* beta-potassium ditelluride: r²SCAN + spin-orbit coupling (remark: The undoped crystal's own electrons and holes change the coefficient by 10 μV/K or more up to 10¹⁹ per cm³ at 900 K, and the second set's often at heavier doping and lower temperature too. Those values hang on the gap, and on giving electrons and holes the same relaxation time. r2SCAN usually makes a gap too narrow. HSE06 gives these bands a gap of 1.19 eV) intrinsic Seebeck coefficient at 600 K with DOS scattering -384 μV/K, intrinsic Seebeck coefficient at 900 K with DOS scattering -299 μV/K
* orthorhombic hafnium titanium nitride HfTi₂N₄ (#63): r²SCAN + spin-orbit coupling (remark: The undoped crystal's own electrons and holes change the coefficient by 10 μV/K or more up to 10²¹ per cm³ at 300 K, up to 10²¹ at 600 K and up to 10²¹ at 900 K, and the second set's often at heavier doping and lower temperature too. Those values hang on the overlap, and on giving electrons and holes the same relaxation time. r2SCAN can close a real gap. HSE06 gives these bands no gap) intrinsic Seebeck coefficient at 300 K with DOS scattering -8 μV/K, intrinsic Seebeck coefficient at 600 K with DOS scattering -22 μV/K, intrinsic Seebeck coefficient at 900 K with DOS scattering -30 μV/K
* orthorhombic lead uranate (#57): r²SCAN + spin-orbit coupling intrinsic Seebeck coefficient at 900 K with DOS scattering 766 μV/K
* orthorhombic strontium palladium platinum oxide SrPdPt₂O₆ (#65): r²SCAN + spin-orbit coupling (remark: The undoped crystal's own electrons and holes change the coefficient by 10 μV/K or more up to 10¹⁸ per cm³ at 300 K, up to 10²⁰ at 600 K and up to 10²⁰ at 900 K, and the second set's often at heavier doping and lower temperature too. Those values hang on the gap, and on giving electrons and holes the same relaxation time. r2SCAN usually makes a gap too narrow. HSE06 gives these bands a gap of 1.67 eV) intrinsic Seebeck coefficient at 300 K with DOS scattering -319 μV/K, intrinsic Seebeck coefficient at 600 K with DOS scattering -200 μV/K, intrinsic Seebeck coefficient at 900 K with DOS scattering -149 μV/K
* hexagonal Sb₂Te (#164): r²SCAN + spin-orbit coupling (remark: The undoped crystal's own electrons and holes change the coefficient by 10 μV/K or more up to 10¹⁹ per cm³ at 300 K, up to 10²⁰ at 600 K and up to 10²⁰ at 900 K, and the second set's often at heavier doping and lower temperature too. Those values, of which some even have their sign reversed, hang on the gap, and on giving electrons and holes the same relaxation time. r2SCAN usually makes a gap too narrow) intrinsic Seebeck coefficient at 300 K with DOS scattering 89 μV/K, intrinsic Seebeck coefficient at 600 K with DOS scattering 55 μV/K, intrinsic Seebeck coefficient at 900 K with DOS scattering 40 μV/K
* monoclinic GeSb₄S₇ (#11): r²SCAN + spin-orbit coupling (remark: The undoped crystal's own electrons and holes change the coefficient by 10 μV/K or more up to 10¹⁸ per cm³ at 900 K, and the second set's often at heavier doping and lower temperature too. Those values hang on the gap, and on giving electrons and holes the same relaxation time. r2SCAN usually makes a gap too narrow. HSE06 gives these bands a gap of 1.58 eV) intrinsic Seebeck coefficient at 600 K with DOS scattering -895 μV/K, intrinsic Seebeck coefficient at 900 K with DOS scattering -613 μV/K
* BaGa2Te4 (Cccm): HSE06 + spin-orbit coupling intrinsic Seebeck coefficient at 600 K with DOS scattering -780 μV/K, intrinsic Seebeck coefficient at 900 K with DOS scattering -546 μV/K
* tetragonal zirconium titanium palladium antimonide Zr₂TiPd₄Sb₄ (#121): HSE06 + spin-orbit coupling intrinsic Seebeck coefficient at 600 K with DOS scattering -146 μV/K, intrinsic Seebeck coefficient at 900 K with DOS scattering -29 μV/K
* monoclinic Sn₂Be₂As₃P (#5): r²SCAN + spin-orbit coupling (remark: The undoped crystal's own electrons and holes change the coefficient by 10 μV/K or more up to 10¹⁸ per cm³ at 900 K, and the second set's often at heavier doping and lower temperature too. Those values hang on the gap, and on giving electrons and holes the same relaxation time. r2SCAN usually makes a gap too narrow. HSE06 gives these bands a gap of 1.26 eV) intrinsic Seebeck coefficient at 600 K with DOS scattering 232 μV/K, intrinsic Seebeck coefficient at 900 K with DOS scattering 120 μV/K
* orthorhombic zinc phosphide Zn₇P₁₀ (#43): r²SCAN + spin-orbit coupling intrinsic Seebeck coefficient at 900 K with DOS scattering -730 μV/K
* LaAg2BiS4 (P2/m): HSE06 + spin-orbit coupling intrinsic Seebeck coefficient at 600 K with DOS scattering 98 μV/K, intrinsic Seebeck coefficient at 900 K with DOS scattering 7 μV/K
* orthorhombic silver vanadium sulfide Ag₃VS₄ (#31): HSE06 + spin-orbit coupling intrinsic Seebeck coefficient at 900 K with DOS scattering 725 μV/K
* rhombohedral thallium erbium selenide TlErSe₂ (#166): r²SCAN + spin-orbit coupling intrinsic Seebeck coefficient at 900 K with DOS scattering 711 μV/K
* trigonal intermetallic BaCa₂Bi₂ (#164): r²SCAN + spin-orbit coupling (remark: The undoped crystal's own electrons and holes change the coefficient by 10 μV/K or more up to 10¹⁸ per cm³ at 900 K, and the second set's often at heavier doping and lower temperature too. Those values hang on the gap, and on giving electrons and holes the same relaxation time. r2SCAN usually makes a gap too narrow. HSE06 gives these bands a gap of 1.18 eV) intrinsic Seebeck coefficient at 600 K with DOS scattering -281 μV/K, intrinsic Seebeck coefficient at 900 K with DOS scattering -387 μV/K
* trigonal barium gallium hydride BaGa₂H₂ (#164): r²SCAN + spin-orbit coupling (remark: The undoped crystal's own electrons and holes change the coefficient by 10 μV/K or more up to 10²⁰ per cm³ at 300 K, up to 10²⁰ at 600 K and up to 10²⁰ at 900 K, and the second set's often at heavier doping and lower temperature too. Those values, of which some even have their sign reversed, hang on the overlap, and on giving electrons and holes the same relaxation time. r2SCAN can close a real gap. HSE06 gives these bands no gap) intrinsic Seebeck coefficient at 300 K with DOS scattering -3 μV/K, intrinsic Seebeck coefficient at 600 K with DOS scattering 0 μV/K, intrinsic Seebeck coefficient at 900 K with DOS scattering -3 μV/K
* Mg2Cd3Se5 (I-4m2): r²SCAN + spin-orbit coupling intrinsic Seebeck coefficient at 900 K with DOS scattering -962 μV/K
* tetragonal ThSiS (#139): r²SCAN + spin-orbit coupling (remark: The undoped crystal's own electrons and holes change the coefficient by 10 μV/K or more up to 10²¹ per cm³ at 300 K, up to 10²¹ at 600 K and up to 10²¹ at 900 K, and the second set's often at heavier doping and lower temperature too. Those values hang on the overlap, and on giving electrons and holes the same relaxation time. r2SCAN can close a real gap. HSE06 gives these bands no gap) intrinsic Seebeck coefficient at 600 K with DOS scattering 40 μV/K, intrinsic Seebeck coefficient at 900 K with DOS scattering 43 μV/K
* monoclinic In₂Ag₂GeSe₆ (#9): HSE06 + spin-orbit coupling intrinsic Seebeck coefficient at 900 K with DOS scattering -736 μV/K
* NaCl-type terbium nitride: r²SCAN + spin-orbit coupling (remark: The undoped crystal's own electrons and holes change the coefficient by 10 μV/K or more up to 10¹⁹ per cm³ at 600 K and up to 10²⁰ at 900 K, and the second set's often at heavier doping and lower temperature too. Those values, of which some even have their sign reversed, hang on the gap, and on giving electrons and holes the same relaxation time. r2SCAN usually makes a gap too narrow. In the DFT code and without spin-orbit coupling, HSE06 gives these bands a gap of 0.79 eV) intrinsic Seebeck coefficient at 300 K with DOS scattering -440 μV/K, intrinsic Seebeck coefficient at 600 K with DOS scattering -271 μV/K, intrinsic Seebeck coefficient at 900 K with DOS scattering -212 μV/K
* beta-LiAsSe₂: r²SCAN + spin-orbit coupling (remark: The undoped crystal's own electrons and holes change the coefficient by 10 μV/K or more up to 10¹⁹ per cm³ at 900 K, and the second set's often at heavier doping and lower temperature too. Those values, of which some even have their sign reversed, hang on the gap, and on giving electrons and holes the same relaxation time. r2SCAN usually makes a gap too narrow. HSE06 gives these bands a gap of 1.21 eV) intrinsic Seebeck coefficient at 600 K with DOS scattering -668 μV/K, intrinsic Seebeck coefficient at 900 K with DOS scattering -512 μV/K
* GeAs4Se8 (F-43m): HSE06 + spin-orbit coupling intrinsic Seebeck coefficient at 600 K with DOS scattering -690 μV/K, intrinsic Seebeck coefficient at 900 K with DOS scattering -470 μV/K
* Sc4C3 (I-43d): HSE06 + spin-orbit coupling intrinsic Seebeck coefficient at 600 K with DOS scattering 741 μV/K, intrinsic Seebeck coefficient at 900 K with DOS scattering 560 μV/K
* trigonal Bi₄GeTe₆S (#164): r²SCAN + spin-orbit coupling (remark: The undoped crystal's own electrons and holes change the coefficient by 10 μV/K or more up to 10¹⁹ per cm³ at 300 K, up to 10²⁰ at 600 K and up to 10²⁰ at 900 K, and the second set's often at heavier doping and lower temperature too. Those values, of which some even have their sign reversed, hang on the gap, and on giving electrons and holes the same relaxation time. r2SCAN can close a real gap. HSE06 gives these bands a gap of 0.06 eV) intrinsic Seebeck coefficient at 600 K with DOS scattering -55 μV/K, intrinsic Seebeck coefficient at 900 K with DOS scattering -61 μV/K
* rhombohedral gold rhodium sulfide AuRhS₂ (#166): r²SCAN + spin-orbit coupling (remark: The undoped crystal's own electrons and holes change the coefficient by 10 μV/K or more up to 10¹⁸ per cm³ at 600 K and up to 10¹⁹ at 900 K, and the second set's often at heavier doping and lower temperature too. Those values, of which some even have their sign reversed, hang on the gap, and on giving electrons and holes the same relaxation time. r2SCAN usually makes a gap too narrow. HSE06 gives these bands a gap of 1.53 eV) intrinsic Seebeck coefficient at 600 K with DOS scattering -693 μV/K, intrinsic Seebeck coefficient at 900 K with DOS scattering -464 μV/K